Simulation summary

B2 AuLu (space group Pm-3m) by r2SCAN → unit cell volume (2 atoms) 43.07 Å³
Ag₂CdS₂ (space group P-3m1) by PBEsol → volume of the unit cell (Z = 1) 95.60 Å³
Bi₂Te₃ (space group R-3m) by PBE+D3(BJ) → cell volume (hexagonal axes) 504.3 Å³, number of formula units Z 3
MgPt₂Sc₃ (space group P4/mmm) by PBEsol → cell volume 112.8 Å³, number of atoms in the cell 6
α-As₂BaZn₂ by r²SCAN+rVV10 → conventional cell volume 455.8 Å³, number of formula units Z 4, volume per atom 22.79 Å³
Ag₃Ni (space group Pmm2) by PET-OMat-S (machine-learned potential) → conventional cell volume 64.05 Å³, number of formula units Z 1, volume per atom 16.01 Å³
Zr2AuO (space group Cmcm) by r2SCAN → conventional cell volume (16 atoms) 255.7 Å³
δ-WN (space group P-6m2) by rSCAN → volume of the unit cell (2 atoms) 20.30 Å³, volume per atom 10.15 Å³
alpha-Bi2SeO5 (space group Aem2) by MACE-MPA-0+D3(BJ) (machine-learned potential) → cell volume 1033 Å³, number of formula units Z 8
AuPt (space group Imma) by EAM (force field) → unit-cell volume 272.8 Å³, number of formula units Z 8, volume per atom 17.05 Å³
Mo₂Ta₃W (space group Amm2) by r2SCAN → conventional cell volume 201.5 Å³, number of formula units Z 2, volume per atom 16.79 Å³
IrRu (space group C2/m) by HSE06 → unit cell volume (8 atoms) 108.6 Å³
BrF₅FeK₃ (space group P4/m) by r²SCAN+U → unit cell volume (10 atoms) 195.9 Å³
SbZr (space group P6₃/mmc) by r²SCAN+rVV10 → unit cell volume 101.1 Å³, number of atoms in the cell 4
CsCl-type AlRu by PBEsol → unit-cell volume 26.34 Å³, number of formula units Z 1, volume per atom 13.17 Å³
InSe₄V (space group P2/m) by PBE+D3(BJ) → volume of the conventional unit cell (Z = 1) 132.0 Å³